Simulation summary

r2SCAN meta-GGA gives orthorhombic CeSc2S4 (space group No. 63) a calculated density of 4.04 g/cm³, an energy relative to the most stable decomposition products of -4 meV/atom, a cohesive energy (E_coh) of 5.70 eV per atom and a DOS at the Fermi level of 0.41 per eV per atom. r2SCAN+rVV10 predicts that melt-quenched amorphous ZnInSiOx (Zn:In:Si = 41:32:27) (remark: a learned potential made the glass) has a mass density (ρ) of 5.058 g/cm³, a modulus of elasticity of 90.672 GPa, a mean cationic coordination number ⟨CN⟩ of 4.615, a mean bond length of 1.970 angstrom and a ΔE_f of -2.096 eV per atom. r2SCAN meta-GGA gives orthorhombic ordered ZnS0.6Te0.4 (space group No. 44) a calculated density of 4.929 g/cm³, a mean nearest-neighbor separation of 2.391 angstrom, an a of 4.023 angstrom, a lattice parameter b of 20.20 angstrom, a c of 5.624 angstrom and an avg. NN distance at the Zn site (4 neighbors) of 2.465 angstrom. r2SCAN meta-GGA predicts that tetragonal NdNiSb2 (space group No. 129) has a calculated density of 7.85 g/cm³, an energy relative to the most stable decomposition products of 43 meV/atom and a DOS at the Fermi level of 0.58 per eV per atom. r2SCAN+rVV10 gives orthorhombic Sc2BiTe (space group No. 57) a calculated density of 6.71 g/cm³, an energy relative to the most stable decomposition products of -16 meV/atom, a cohesive energy (E_coh) of 4.50 eV per atom and a DOS at the Fermi level of 0.49 per eV per atom. r2SCAN meta-GGA gives a-Co–Ga–Zr–B (75 at.% Co, 12 at.% Ga, 7 at.% Zr and 6 at.% B) (remark: a learned potential made the glass) a mass density (ρ) of 8.40 g/cm³. r2SCAN meta-GGA predicts that YNiSi (space group Pnma) has a calculated density of 5.73 g/cm³, an energy relative to the most stable decomposition products of 9 meV/atom, a cohesive energy (E_coh) of 5.31 eV per atom and a DOS at the Fermi level of 0.55 per eV per atom. r2SCAN meta-GGA gives monoclinic CaLaAlTiO6 (space group No. 7) a calculated density of 5.24 g/cm³, an energy relative to the most stable decomposition products of 7 meV/atom and a cohesive energy (E_coh) of 6.66 eV per atom. r2SCAN+rVV10 gives monoclinic PtIn2Se5 (space group No. 12) a calculated density of 6.81 g/cm³, an energy relative to the most stable decomposition products of 39 meV/atom and a cohesive energy (E_coh) of 3.66 eV per atom. r2SCAN meta-GGA predicts that hexagonal Zr5Sn3O (space group No. 193) has a calculated density of 7.74 g/cm³, an energy relative to the most stable decomposition products of 13 meV/atom, a cohesive energy (E_coh) of 5.71 eV per atom and a DOS at the Fermi level of 0.55 per eV per atom. r2SCAN meta-GGA gives monoclinic Cd2AgInS4 (space group No. 8) a calculated density of 4.769 g/cm³, a mean nearest-neighbor separation of 2.489 angstrom, an a of 15.14 angstrom, a lattice parameter b of 4.132 angstrom, a c of 7.196 angstrom and a conventional unit cell angle β of 117.1 deg. r2SCAN meta-GGA gives tetragonal Sr4Ca2V5MoO18 (space group No. 123) a calculated density of 5.20 g/cm³, an energy relative to the most stable decomposition products of 24 meV/atom, a cohesive energy (E_coh) of 6.01 eV per atom and a DOS at the Fermi level of 0.25 per eV per atom. r2SCAN+rVV10 predicts that melt-quenched amorphous SiCaOx (Si:Ca = 81:19) (remark: a learned potential made the glass; the cells have voids) has a mass density (ρ) of 2.44 g/cm³. r2SCAN+rVV10 predicts that melt-quenched amorphous titanium hafnium oxide (Ti0.88Hf0.12O2) (remark: a learned potential made the glass) has a mass density (ρ) of 4.608 g/cm³, a modulus of elasticity of 128.788 GPa, a mean cationic coordination number ⟨CN⟩ of 5.747, a mean bond length of 1.960 angstrom and a ΔE_f of -3.350 eV per atom. r2SCAN meta-GGA gives tetragonal CsRh6Al4As2 (space group No. 123) a calculated density of 7.36 g/cm³, an energy relative to the most stable decomposition products of 82 meV/atom, a cohesive energy (E_coh) of 5.03 eV per atom and a DOS at the Fermi level of 0.35 per eV per atom. r2SCAN meta-GGA predicts that AgCuSb2Se4 (space group P21/m) has a calculated density of 5.91 g/cm³, an energy relative to the most stable decomposition products of 13 meV/atom and a cohesive energy (E_coh) of 2.98 eV per atom.